Simulation summary

rhombohedral Nb2NiAl3 in R-3m / GGA-PBEsol / unit cell volume (hexagonal axes) 263.4 Å³ / number of atoms in the cell 18
GaAlP2 in P3m1 / r²SCAN / unit cell volume (4 atoms) 81.57 Å³